Calculated properties

When tetragonal PbTiO3 in P4mm (-2.4% biaxial strain in the (001) plane, other dimensions held) is calculated with DFT (PBEsol), the mean nearest-neighbor separation is 1.977 Å, the shortest Ti–neighbor distance in the first coordination shell is 1.775 Å and the maximum first-shell bond length around titanium is 1.925 Å.

We ran DFT (PBEsol) on zinc-blende boron monophosphide in #216 (+2.25% shear strain between [110] and [001]) and found that its mean nearest-neighbor separation is 1.945 Å, its shortest B–neighbor distance in the first coordination shell is 1.945 Å and its maximum first-shell bond length around boron is 1.971 Å.

When a (1 0 0)-oriented surface of YSc5N6 in #12 (4.9 Å film) is calculated with DFT (PBE), the mean nearest-neighbor separation is 2.209 Å, the vertical distance between the film's topmost and bottommost nuclei is 3.153 Å and the minimum distance between any two atoms is 2.188 Å.

We ran DFT (PBEsol) on rock-salt barium monosulfide (+1.5% biaxial strain in the (111) plane, other dimensions held) and found that its mean nearest-neighbor separation is 3.202 Å, its shortest Ba–neighbor distance in the first coordination shell is 3.202 Å and its maximum first-shell bond length around barium is 3.202 Å.

When Sc2GaN3 in #139 (-4.5% uniaxial strain along [001], other dimensions held) is calculated with DFT (PBEsol), the mean nearest-neighbor separation is 2.053 Å, the shortest Sc–neighbor distance in the first coordination shell is 2.057 Å and the maximum first-shell bond length around scandium is 2.207 Å.